With MACE-MPA-0 (machine-learned potential), we obtain for ZnCu6Au (space group P4/mmm) a cell volume of 104.6 Å³ and a number of formula units Z of 1. With rigid-ion Morse (force field), we obtain for ZrAl2CaO6 (space group P4/mmm) a cell volume of 98.20 Å³ and a number of formula units Z of 1. With r2SCAN meta-GGA, we obtain for Ag2La2Mg2Si3Ge (space group C2) a cell volume of 413.5 Å³, a number of formula units Z of 2 and a volume per atom of 20.68 Å³. Calculations on Al10TaNb (space group P312) with revTPSS yield a cell volume of 191.9 Å³ and a number of formula units Z of 1.